Q: What does a learned potential, harmonic, at constant volume, on a structure that the potential relaxed and DFT didn't give for CaB2O4 (C2/c)?
A: The harmonic heat capacity at 298 K by a learned potential is 102.2 J/(mol K).
When CaB2O4 (orthorhombic) is measured, the heat capacity is 103.9 J/(mol K) (298 K).

Q: What does PBEsol, quasi-harmonic to first order, at constant pressure, with the electrons' part, if any give for Y2Ru3Si5 (Ibam)?
A: The isobaric heat capacity Cp at 300 K (PBEsol) is 225 J/(mol K).

Q: What does DFT (PBEsol) give for CuAgIn2Te4 (I-4)?
A: The αV/3 (300 K) is 6.786 ×10⁻⁶ K⁻¹, the Grüneisen γ(300 K) is 0.750, the isobaric heat capacity Cp at T = 300 K is 194.88 J/(mol K) and the S at 298.15 K is 362.88 J/(mol K).

Task: estimate the DFT (PBEsol) result for Cd2ZnSe3 (I-4m2).
Answer: lowest ω_opt(Γ) (< 0 if imaginary) 41.36 1/cm, αV/3 (300 K) 5.129 ×10⁻⁶ K⁻¹, Grüneisen γ(300 K) 0.566, isobaric heat capacity Cp at T = 300 K 144.06 J/(mol K) and S at 298.15 K 245.46 J/(mol K)

Task: estimate the r²SCAN+rVV10, harmonic, at constant volume result for Nd2SbTe3 (P-4m2).
Answer: harmonic vibrational heat capacity at 298 K calculated with r2SCAN 146.4 J/(mol K)

Q: What does PET-OMAD-S (machine-learned potential) give for PtCu3 (Pm-3m)?
A: The lowest ω_opt(Γ) (< 0 if imaginary) is 134.4 1/cm, the αV/3 (300 K) is 13.69 ×10⁻⁶ K⁻¹, the Grüneisen γ(300 K) is 2.372, the isobaric heat capacity Cp at T = 300 K is 97.64 J/(mol K) and the S at 298.15 K is 139.68 J/(mol K).

Task: estimate the r²SCAN, quasi-harmonic to first order, at constant pressure result for ZnBeSi2O6 (C222).
Answer: CP (r²SCAN, T = 300 K) 157 J/(mol K)

Task: estimate the harmonic phonons (r²SCAN, with PBE+U's Born charges) result for MgNpO4 (Cmmm).
Answer: first phonon band gap edge ratio from r2SCAN (upper/lower, 1 when there is no gap) 1, maximum phonon wavenumber at the r2SCAN level 791 1/cm, r2SCAN wavenumber of the lowest Γ-point optical phonon (negative when imaginary) 120 1/cm and harmonic vibrational heat capacity at 298 K calculated with r2SCAN 117.0 J/(mol K)